Simulation summary

KLi2P2 [I4/mmm] was studied in r²SCAN, where its density equals 1.96 g/cm³, its energy above competing phases equals 85 meV/atom, its cohesive energy equals 2.76 eV/atom and its states at Fermi level equals 0.41 per eV per atom.

AgBaFTe [P4/nmm] was studied in r2SCAN+rVV10, where its density equals 6.65 g/cm³, its energy above competing phases equals -57 meV/atom and its cohesive energy equals 4.41 eV/atom.

Within r²SCAN, HfSTe [P3m1] is found to have a density of 6.68 g/cm³, an energy above competing phases of 20 meV/atom and a cohesive energy of 5.24 eV/atom.

TiTcSi [P4/nmm] was studied in r²SCAN, where its density equals 6.38 g/cm³, its energy above competing phases equals 384 meV/atom, its cohesive energy equals 5.72 eV/atom and its states at Fermi level equals 1.10 per eV per atom.

Cs2BaSrI6 [P21/m] was studied in r2SCAN+rVV10, where its density equals 4.40 g/cm³, its energy above competing phases equals 21 meV/atom and its cohesive energy equals 3.37 eV/atom.

Within r²SCAN, Li7Pt2As3 [P-3m1] is found to have a density of 6.37 g/cm³, a cohesive energy of 3.26 eV/atom and a states at Fermi level of 0.28 per eV per atom.

Within GGA-PBEsol, ordered InP0.75As0.25 [P-43m] is found to have a density of 4.991 g/cm³, a mean distance to the nearest neighbour of 2.561 Å, a lattice constant a of 5.931 Å and a mean distance from the As site to its 4 nearest neighbours of 2.610 Å.

As2Hf2Ru3 [R3m] was studied in r2SCAN+rVV10, where its density equals 11.77 g/cm³, its energy above competing phases equals 116 meV/atom, its cohesive energy equals 6.29 eV/atom and its states at Fermi level equals 0.03 per eV per atom.

Within r²SCAN, O6Os2Sr [C2/m] is found to have a density of 7.64 g/cm³ and a cohesive energy of 5.56 eV/atom.

ZrSnGe [P4/nmm] was studied in r2SCAN+rVV10, where its density equals 7.38 g/cm³, its cohesive energy equals 4.94 eV/atom and its states at Fermi level equals 0.568 per eV per atom.

Within GGA-PBE, Co3Mn3P2Si [P-6] is found to have a density of 6.91 g/cm³, an energy above competing phases of 30 meV/atom, a cohesive energy of 4.79 eV/atom and a states at Fermi level of 0.70 per eV per atom.

cubic sodium tungsten bronze Na3O12W4 [Im-3] was studied in r²SCAN, where its density equals 7.33 g/cm³, its energy above competing phases equals -2 meV/atom, its cohesive energy equals 5.97 eV/atom and its states at Fermi level equals 0.17 per eV per atom.

Within r2SCAN+rVV10, Cl2NZr2 [P-3m1] is found to have a density of 4.97 g/cm³, an energy above competing phases of -3 meV/atom, a cohesive energy of 5.89 eV/atom and a states at Fermi level of 0.23 per eV per atom.

Within GGA-PBE, Ca2Hf5O12 [P1] is found to have a density of 7.98 g/cm³ and a cohesive energy of 7.24 eV/atom.

In experiments on KH (Fm-3m), the density is 1.47 g/cm³ (298 K). Within rev-vdW-DF2, CsCl-type KH [Pm-3m] is found to have a density of 1.77 g/cm³ and an energy above competing phases of 64 meV/atom.

Within r2SCAN+rVV10, KZr3AsS4 [Pmma] is found to have a density of 3.86 g/cm³, an energy above competing phases of 50 meV/atom, a cohesive energy of 5.50 eV/atom and a states at Fermi level of 0.40 per eV per atom.

CuLi2Mn3N3 [Pmmn] was studied in r²SCAN, where its density equals 4.78 g/cm³, its energy above competing phases equals 173 meV/atom, its cohesive energy equals 3.84 eV/atom and its states at Fermi level equals 0.21 per eV per atom.

Within r²SCAN, BaLiRh [R-3m] is found to have a density of 3.99 g/cm³, a cohesive energy of 3.06 eV/atom and a states at Fermi level of 0.92 per eV per atom.

Within r²SCAN, Rh2PbGe [Pmmn] is found to have a density of 11.25 g/cm³, an energy above competing phases of -35 meV/atom, a cohesive energy of 4.80 eV/atom and a states at Fermi level of 0.32 per eV per atom.

Within r²SCAN, LiNb2Ir2Ga2 [P-4m2] is found to have a density of 10.65 g/cm³, a cohesive energy of 5.52 eV/atom and a states at Fermi level of 0.85 per eV per atom.

Within r²SCAN, ScNi2Si2 [I4/mmm] is found to have a density of 5.29 g/cm³, an energy above competing phases of -36 meV/atom, a cohesive energy of 5.34 eV/atom and a states at Fermi level of 0.68 per eV per atom.

Within r²SCAN, Zr3Os3Ge2B [P-62m] is found to have a density of 11.97 g/cm³, a cohesive energy of 6.88 eV/atom and a states at Fermi level of 0.38 per eV per atom.

Nb2Te6Zr [P-31m] was studied in r2SCAN+D4, where its density equals 6.72 g/cm³, its energy above competing phases equals 47 meV/atom and its states at Fermi level equals 0.54 per eV per atom.

Na2Sn2O3 [I213] was studied in r²SCAN, where its density equals 4.76 g/cm³, its energy above competing phases equals 131 meV/atom and its cohesive energy equals 3.97 eV/atom.